DFT results

[r2SCAN] Cu5Sn4 in which palladium replaces 3 of 15 copper atoms: relative formation volume = -6.62 %, formation enthalpy = -0.158 eV/atom, E_hull (compound itself excluded from the hull) = 0.0056 eV/atom
[r2SCAN] Au3In in which platinum replaces 5 of 18 gold atoms (remark: it fails the test of stability): relative formation volume = -7.66 %, formation enthalpy = -0.217 eV/atom, E_hull (compound itself excluded from the hull) = 0.057 eV/atom
[r2SCAN] Ag3Sn in which zinc replaces 9 of 18 silver atoms (remark: it fails the test of stability): relative formation volume = 0.198 %, formation enthalpy = 0.0566 eV/atom, E_hull (compound itself excluded from the hull) = 0.081 eV/atom
[r2SCAN] Cu3Al co-doped with Pd (9 of 18 Cu sites) and Sn (1 of 6 Al sites) (remark: it fails the test of stability): relative formation volume = -5.65 %, formation enthalpy = -0.4845 eV/atom, E_hull (compound itself excluded from the hull) = 0.0333 eV/atom
[r2SCAN] Ni2Zn11: relative formation volume = -4.71 %, formation enthalpy = -209.6 kJ/mol, E_hull (compound itself excluded from the hull) = -111.5 kJ/mol, modulus of elasticity = 140.700 GPa, B = 117.7 GPa, shear modulus (μ) = 54.1 GPa
[r2SCAN] crystalline Pt2Al: relative formation volume = -5.70 %, formation enthalpy = -262.2 kJ/mol, E_hull (compound itself excluded from the hull) = -6.0 kJ/mol, modulus of elasticity = 248 GPa, B = 226 GPa, shear modulus (μ) = 94 GPa
[r2SCAN] Pd3Pb with Pt on 2 of 15 Pd sites and Sn on 1 of 5 Pb sites: relative formation volume = -11.2 %, formation enthalpy = -0.353 eV/atom, E_hull (compound itself excluded from the hull) = 0.0010 eV/atom
[r2SCAN] AuSn4 in which palladium replaces 1 of 4 gold atoms: relative formation volume = -1.15 %, formation enthalpy = -0.1182 eV/atom, E_hull (compound itself excluded from the hull) = 0.0219 eV/atom